First-principles data

[BEEF-vdW, on RPBE's structures] ZrNbB2 (Amm2, no. 38), (001) surface: energy of adsorption E_ad of hydrogen at the BEEF-vdW level = -0.81 eV, BEEF-vdW adsorption energy of OH = -1.92 eV, BEEF-vdW adsorption energy of H relative to that of OH = 1.11 eV